DFT results

Within r²SCAN, GaGeCN [R3m] is found to have a magnetic moment of 0.00 μB/formula unit.

Within r²SCAN, Zr5CuSb3 [P63/mcm] is found to have a total magnetic moment per formula unit of 0.00 μB.

Within r²SCAN, LaNiAl3 [I4mm] is found to have a total spin moment of 0.00 μB/formula unit.

Within r²SCAN+rVV10, orthorhombic NaAuS [Fddd] is found to have a net magnetic moment per formula unit of 0.00 μB.

Within r²SCAN, tetragonal In2FeF4 [I4/mmm] (remark: other calculations of this phase find no net moment) is found to have a net moment of 4.02 μB per formula unit.

perovskite manganese titanate was studied in r²SCAN+U, where its magnetic moment per formula unit equals 0.00 μB.

triclinic GeAs2O7 [P-1] was studied in r²SCAN+rVV10, where its magnetic moment per formula unit equals 0.00 μB.

Within GGA-PBEsol, CdCoSn2O6 [R3] (remark: another spin order may be lower) is found to have a net moment per formula unit of 3.04 μB.

Within r²SCAN, Dy2ScS3 [I4/mmm] (remark: 4f moments left out) is found to have a net moment per formula unit of 0.00 μB.

Within r²SCAN, Sr2RhCoN [P4/mmm] (remark: another spin order may be lower) is found to have a total spin moment per formula unit of 1.75 μB.

hexagonal PuMn2 [P63/mmc] was studied in TASK (remark: doubtful: the cells may be in different spin or electronic states, so their differences needn't come from the stated change; another spin order may be lower), where its magnetic moment per formula unit equals 8.12 μB.

RbTh2P3 [P63/mmc] was studied in HSEsol, where its magnetic moment equals 0.00 μB/formula unit.

orthorhombic HFeO2 [Cmcm] was studied in GGA-PBEsol (remark: not the ground state), where its magnetic moment equals 3.74 μB/formula unit.

MAX-phase Ti2GaN was studied in r²SCAN, where its total spin moment per formula unit equals 0.00 μB.

tetragonal Cd4BeS5 [I-4] was studied in r²SCAN, where its magnetic moment equals 0.00 μB/formula unit.

monoclinic NbGe5 [P2] was studied in r²SCAN, where its magnetic moment equals 0.00 μB per formula unit.

Within r²SCAN, cubic Ni2MnIn [Fm-3m] is found to have a magnetic moment of 4.86 μB/formula unit.

Within GGA-PBEsol, tetragonal ZrFeBC [P4/nmm] (remark: not the ground state) is found to have a magnetic moment of 1.22 μB/formula unit.

Within r²SCAN+rVV10, monoclinic BaSnSb2S6 [P21/m] is found to have a magnetic moment per formula unit of 0.00 μB.

Within r²SCAN+SOC, MnSi2 [P4/mmm] (remark: other calculations of this phase find no net moment) is found to have a magnetic moment of 0.78 μB per formula unit.

Within PBE+U, rhombohedral Y4V3SnO14 [R-3m] (remark: another spin order may be lower) is found to have a net moment of 2.99 μB/formula unit.

Within LAK, monoclinic SrCa5P4 [C2] is found to have a magnetic moment of 0.00 μB/formula unit.

Within r²SCAN, KEuFeH6 [F-43m] is found to have a magnetic moment of 6.00 μB/formula unit.

tetragonal PrSF [P4/nmm] was studied in r²SCAN (remark: other calculations of this phase find no net moment), where its total magnetic moment equals 2.00 μB/formula unit.

Within HSE, monoclinic LuV2O6 [C2/m] is found to have a net magnetic moment of 0.00 μB/formula unit.

rhombohedral TiIrO3 [R3c] was studied in GGA-PBE (remark: another spin order may be lower), where its net moment per formula unit equals 0.99 μB.

Within r²SCAN+rVV10, rhombohedral RhBO3 [R-3c] is found to have a magnetic moment of 0.00 μB/formula unit.

Mg6MnO8 [Fm-3m] was studied in r²SCAN+U, where its net moment per formula unit equals 0.00 μB.

Within DFT-LDA, cubic SrCe3Hg4 [Im-3m] (remark: another spin order may be lower) is found to have a magnetic moment of 3.08 μB/formula unit.

Within r²SCAN, rhombohedral AgBe3ScS5 [R3m] is found to have a total spin moment per formula unit of 0.00 μB.

Within r²SCAN, Ba2SrSi [I-4] is found to have a net moment of 1.49 μB/formula unit.

Within r²SCAN, LuY(PO4)2 [I-4m2] is found to have a net magnetic moment of 0.00 μB/formula unit.